First-principles data

## AlMg30O32Ti in P4/mmm
r²SCAN+U results
average Bader volume per Mg atom: 4.5 Å³
average Bader volume per Al atom: 3.3 Å³
average Bader volume per Ti atom: 12.0 Å³
average Bader volume per O atom: 14.0 Å³

## La2SeF4 in P42/mnm
r²SCAN results
average Bader volume per La atom: 18.2 Å³
average Bader volume per Se atom: 28.7 Å³
average Bader volume per F atom: 12.9 Å³

## Nb2B3 in Cmcm
r²SCAN results
average Bader volume per Nb atom: 12.1 Å³
average Bader volume per B atom: 8.7 Å³

## Ba2AuTe3 in Cmcm
r²SCAN+rVV10 results
average Bader volume per Ba atom: 28.8 Å³
average Bader volume per Au atom: 27.8 Å³
average Bader volume per Te atom: 43.8 Å³

## Cr2HfMnS6 in R3
r²SCAN results
average Bader volume per Mn atom: 11.0 Å³
average Bader volume per Cr atom: 9.9 Å³
average Bader volume per Hf atom: 12.2 Å³
average Bader volume per S atom: 23.8 Å³

## C2H4K2N2O5 in P21/c
r²SCAN+rVV10 results
average Bader volume per K atom: 19.0 Å³
average Bader volume per C atom: 6.4 Å³
average Bader volume per O atom: 16.9 Å³
average Bader volume per N atom: 9.8 Å³
average Bader volume per H atom: 3.9 Å³

## LaTi2Ga4 in I4/mmm
r²SCAN results
average Bader volume per La atom: 21.6 Å³
average Bader volume per Ti atom: 13.3 Å³
average Bader volume per Ga atom: 20.9 Å³

## AlHf2W in P4/mmm
r²SCAN results
average Bader volume per Hf atom: 15.4 Å³
average Bader volume per W atom: 23.8 Å³
average Bader volume per Al atom: 19.9 Å³